DFT results

PrEr3S6 [P21/m] | r²SCAN | first moment of the normalized praseodymium partial phonon density of states 113 1/cm | first moment of the normalized erbium partial phonon density of states 106 1/cm | first moment of the normalized sulfur partial phonon density of states 237 1/cm
Cu₉SbAs₂S₁₂ [I4̄2m], at 300 K | r²SCAN | κL 4.7 W/m·K | phonon thermal conductivity of the isotopically pure crystal 4.7 W/m·K | lattice contribution to the thermal conductivity with 100 nm grains 2.6 W/m·K | phononic thermal diffusivity 2.3 mm²/s | constant-volume heat capacity 2.05 MJ/(m³ K) | mode-heat-capacity-weighted average anharmonic linewidth as a percentage of frequency 3.1
RhBiBr₆ [C2] | r2SCAN+rVV10 shifted to the HSE06 gap | index of refraction at 589 nm for light polarized 32° from the c-axis 2.41 | nb(589 nm) 2.50 | principal refractive index at 589 nm (12° from a) 2.50
CrAlPdO₆ [P4₂nm], at 600 K | r²SCAN | phonon thermal conductivity in the a direction inside one 100 nm grain 7.4 W/m·K | b-axis κph within one 100 nm crystallite 7.4 W/m·K | phonon thermal conductivity in the c direction inside one 100 nm grain 8.7 W/m·K
MgZrCoIn [F-43m], on the lattice of MgZrIrIn | optB86b-vdW | calculated E_gap 0.3 eV
SiSe2 [I-42d], Si vacancy | r2SCAN+rVV10 with HSE06 band edges (remark: further charges may be stable) | E(-1/0) - E_VBM 1.83 eV | E_CBM - E(-1/0) 1.45 eV | E(-2/-1) - E_VBM 1.97 eV | E_CBM - E(-2/-1) 1.30 eV | E(-4/-3) - E_VBM 3.10 eV | E_CBM - E(-4/-3) 0.17 eV
Ga₃Rh₂NiSc₃ [P6̄2m] | r²SCAN | occupation n_4s per Ga atom 1.2 | DOS-weighted average of E − EF over occupied Ga 4s states -6.66 eV | occupation n_4p per Ga atom 2.4 | DOS-weighted average of E − EF over occupied Ga 4p states -2.93 eV
PuPb₂NaO₆ [R3] | r²SCAN | magnitude of ms(Pu) with SOC 1.08 Bohr magnetons | net spin moment μS from a spin-orbit calculation 0.96 μB per formula unit
InLiNa₂Br₂Cl₄ [P1], +1.6% uniaxial strain along [100], other dimensions held | PBEsol | lowest ω_opt(Γ) (< 0 if imaginary) 49.86 1/cm | average electronic part of the relative permittivity 2.874 | zero-frequency electronic refractive index (directional average) 1.695
Pt4Ge [P4/mbm] | PBEsol | net spin moment 0.0 μB per atom
CaGe₃Se₄ [Pm] | r2SCAN+rVV10 | elastic shear modulus 22 GPa | Young's modulus of elasticity 56 GPa
ZnSeF [C2], (100) surface, 13.6 Å film | HSE06 | calculated E_gap 2.3 eV